Calculated properties

compound & symmetry & method & energy relative to the Fmm2 order [meV/atom] \\
\hline
Ag2HgGeO4 & Ama2 & DFT-r2SCAN & 13.30 \\